Computed values

1. tetragonal CuAgGa4 (P4/mmm): r2SCAN 3d-projected electron count per Cu site in the occupied bands 9.6, Cu 3d-band center vs. E_F (occupied states) -4.04 eV, 4d-projected electron count per Ag site in the occupied bands 9.6, Ag 4d-band center vs. E_F (occupied states) -5.75 eV, 4s-projected electron count per Ga site in the occupied bands 1.2, Ga 4s-band center vs. E_F (occupied states) -6.28 eV
2. tetragonal V5Mn4Cu (P4/mmm), under an applied pressure of 9 GPa: HSE06 density of states within about 0.2 eV of the Fermi energy 0.279 states/eV per atom